At the r2SCAN level, Ta3SiC (Cmcm) shows an elastic shear modulus of 134 GPa and a Young's modulus (Y) of 342 GPa. At the r2SCAN level, Nb3V8Sn (P3m1) shows an unscreened plasma energy of the conduction electrons of 2.49 eV, a lowest principal unscreened plasma frequency of 1.50 eV, a lowest volume plasmon energy Ep of 10.95 eV, a LSPR quality factor −ε′/ε″ (λ = 633 nm) of 0.02, a solar absorptance αs (opaque) of 37 % and a daylight transmittance of a 10 nm film of 15 %. According to r²SCAN with HSE06 band edges, largely disordered Ta3Ba on amorphous ZrO2 with 7 O/nm² between them (remark: a learned potential made the glass; doubtful) has a p-type SBH of 4.345 eV. According to r2SCAN, monoclinic BeZn2Hg2Te5 (Pm) has a mean atomic volume of 30 Å³ per atom. According to r²SCAN+rVV10, P-3m1 CaZn2As2(0001) on R-3m CaGa2As2(20-25) has an interfacial work of separation of 0.746 J/m² and a shortest interatomic distance across the interface of 2.50 Å. According to r²SCAN+rVV10, tetragonal calcium hexafluoroarsenate (P-4m2) (remark: has imaginary modes; without LO-TO splitting) has an ω_max(Γ) of 770 cm^-1. According to HSE06, the monoclinic CuMg(SeO4)2(001) surface (P21/c) (outermost layer O, subsurface O, Se, O and O, from the bulk band edges) has a surface ionization potential (IP) of 11.2 eV. According to r²SCAN+rVV10, monoclinic KNaLaCl5 (C2/c) has a ΔE_hull of 125 meV per atom, a cohesive energy (E_coh) of 4.05 eV atom⁻¹ and a D_calc of 2.46 g/cc. According to r2SCAN, rhombohedral Cs8Ga11 (R-3c) has a number of interstitial electrons per formula unit of 0.31. According to r2SCAN, the 193Ir Mössbauer spectrum of Mg2Ir6B (Fm-3m) has an Ir Mössbauer isomer shift with respect to iridium metal of 0.04 mm/s. At the r2SCAN level, orthorhombic CrFeRuGa (Imm2) shows a cohesive energy (E_coh) of 4.37 eV atom⁻¹ and a D_calc of 8.67 g/cc. At the r2SCAN level, monoclinic KUVO6 (P21/c) shows an E_f of -2.9 eV atom⁻¹. According to r²SCAN+SOC, rhombohedral Sb8Te9 (R-3m) (remark: The undoped crystal's own electrons and holes change the coefficient by 10 μV/K or more up to 10¹⁹ per cm³ at 300 K, up to 10²⁰ at 600 K and up to 10²⁰ at 900 K, and the second set's often at heavier doping and lower temperature too. Those values, of which some even have their sign reversed, hang on the overlap, and on giving electrons and holes the same relaxation time. r2SCAN can close a real gap. HSE06 gives these bands no gap) has an intrinsic electrical conductivity divided by the relaxation time at 300 K of 3.5 ×10¹⁸ per Ω m s, an intrinsic electrical conductivity divided by the relaxation time at 600 K of 5.3 ×10¹⁸ per Ω m s and an intrinsic electrical conductivity divided by the relaxation time at 900 K of 7.5 ×10¹⁸ per Ω m s. According to r2SCAN, Ca3Zn4Ge4 (Immm) has an average volume of calcium atoms by Bader partitioning of 14.5 Å³, an average volume of zinc atoms by Bader partitioning of 18.6 Å³ and an average volume of germanium atoms by Bader partitioning of 26.6 Å³. At the r²SCAN+rVV10 level, monoclinic CdGa2I2Br2 (C2/m) shows a mean atomic volume of 32 Å³ per atom. According to r²SCANh, TlPbGaF6 (P3) has a mean atomic volume of 16 Å³ per atom.